Simulation summary

According to HSE06, rhombohedral Ca2Al3GaB4O14 (R3, rhombohedral) has a calculated smallest direct gap of 6.362 eV. According to PBEsol, tetragonal lithium tetrachlorogallate (I-4, tetragonal) (at p = 1 GPa) has a calculated smallest direct gap of 4.316 eV. According to DD-r2SCANH, trigonal RbMgSbI6 (P312, trigonal) has a calculated smallest direct gap of 3.982 eV. At the r2SCAN+rVV10 level, Zn3MoO6 (R-3) shows a calculated smallest direct gap of 2.188 eV. At the HISS level, monoclinic InGaS2 (P21/m, monoclinic) shows a calculated smallest direct gap of 2.232 eV. According to r2SCAN+D4, monoclinic Al2SeSCl2 (Pm, monoclinic) (uniaxial [010] strain of -2.4%) has a calculated smallest direct gap of 4.262 eV. According to AM05, rhombohedral K3RbCdP2 (R3m, rhombohedral) has a calculated smallest direct gap of 0.970 eV. At the r2SCAN+D3(BJ) level, trigonal InGa3Te2S2 (P3m1, trigonal) (+3.38% [1-100]/[11-20] shear strain) shows a calculated smallest direct gap of 0.146 eV.